{"formula": "Fe₃Cu₂Sr₄O₈Se₂ (101)", "sg": "I4/mmm", "case": "terminated by 2 Cu over 2 Se and, on the other side, terminated by 2 Sr over 2 O", "xc": "r²SCAN", "average surface energy of the two slab faces [J/m^2]": 0.94, "mean direction-averaged surface stress (tensile positive) [N/m]": 1.2}
{"formula": "ZnBe3Te4", "sg": "P-43m", "case": "Be vacancy", "xc": "r2SCAN with HSE06 band edges", "ZPL energy for electron capture by the -1 charge state [eV]": 1.89, "Franck–Condon relaxation energy on electron trapping by the -1 charge state [eV]": 0.12, "PL band maximum ħω_max for radiative capture of a CBM electron in charge state -1 [eV]": 1.77, "PL band width W(300 K) for electron capture by the -1 state [eV]": 0.18}
{"formula": "Th₂C₂As", "sg": "C2/c", "xc": "the Boltzmann equation for a metal (r2SCAN, scaled by Ziman's formula, with PBEsol's spin-orbit correction)", "Ziman resistivity ρe-ph at T = 77 K (r²SCAN plus SOC correction, if any) [μΩ cm]": 10.17}
{"formula": "In₃CuAg₃", "sg": "P6₃/mmc", "xc": "HSE", "remark": "doubtful: it includes the strain energy of another functional's geometry", "E_form [eV/atom]": 0.01}
{"formula": "CaH2P2O7", "sg": "C2/c", "case": "electrons", "xc": "HSE06 + spin-orbit coupling", "absolute Seebeck coefficient S(T = 300 K) at doping level N = 1e+18 cm⁻³ [μV K⁻¹]": -410, "absolute Seebeck coefficient S(T = 300 K) at doping level N = 1e+19 cm⁻³ [μV K⁻¹]": -219, "absolute Seebeck coefficient S(T = 300 K) at doping level N = 1e+20 cm⁻³ [μV K⁻¹]": -71}
{"formula": "YLaAsTe", "sg": "R3m", "xc": "r2SCAN+rVV10", "DOS at EF with SOC [per eV per atom]": 0.41}
{"formula": "trigonal La₂O₃(0001) covered by YOF(0001)", "xc": "r2SCAN+rVV10 with HSE06 band edges", "valence-band offset (film minus the substrate) [eV]": 0.31, "conduction-band offset (film minus the substrate) [eV]": 1.70}
{"formula": "GaInO₃ II", "case": "Mg_In", "xc": "DD-RSH-CAM", "ZPL energy for electron capture by the 0 charge state [eV]": 2.60, "Franck–Condon relaxation energy on electron trapping by the 0 charge state [eV]": 1.28, "mean energy of the phonons coupled to electron capture by a center of charge 0 [meV]": 56, "HR factor S, lower limit (e⁻ capture, charge state 0)": 22.7, "classical nonradiative multiphonon (NMP) barrier for electron capture in charge state 0 [eV]": 0.34, "PL band maximum ħω_max for radiative capture of a CBM electron in charge state 0 [eV]": 1.32}
{"formula": "T′-Pr2CuO4", "sg": "I4/mmm", "case": "at 300 K", "xc": "r²SCAN", "phonon thermal conductivity along the a axis [W/(m·K)]": 8.9, "LTC along the b-axis [W/(m·K)]": 8.9, "lattice part of the thermal conductivity along c [W/(m·K)]": 4.3}
{"formula": "WVO₄", "sg": "I4₁md", "xc": "r2SCAN+U", "magnetic polarization J [T]": 0.53}
{"formula": "Ge₃Te₄", "sg": "C2/m", "xc": "r2SCAN+rVV10", "L*": 78, "a* (CIELAB colour)": 0.00, "CIELAB b*": -6, "colour coordinate C* (CIELAB)": 6}
{"formula": "NbRb₂Br₅Cl", "sg": "I4mm", "xc": "r2SCAN+rVV10", "electron density-of-states effective mass [m₀]": 2.5, "effective density of states for electrons at T = 300 K [cm^-3]": 1e+20, "separation between the lowest conduction band and the next one of the same spin [eV]": 0.06, "hole effective mass [m₀]": 20, "density of states effective mass of holes [m₀]": 10, "valence band effective density of states Nv at 300 K [cm^-3]": 8e+20}
{"formula": "YSc5Fe10Be2", "sg": "Imm2", "xc": "r²SCAN", "remark": "the magnetic order is undecided", "magnetization M [μB per atom]": 0.92}
{"formula": "Tb3Cu3Sb4", "sg": "I-43d", "case": "(211) surface, ending in Cu over Sb, from the bulk band edges", "xc": "HSE", "remark": "4f levels left out", "E_vac − E_CBM [eV]": 4.65}
{"formula": "MnYGe", "sg": "P4/nmm", "xc": "r²SCAN", "ρλ product along the least favorable axis [×10⁻¹⁶ Ω m²]": 245}
{"formula": "La₂SbSe", "sg": "Fd3̄m", "case": "+1.2% biaxial strain in the (001) plane", "xc": "r²SCAN", "V/N [A^3/atom]": 32.5}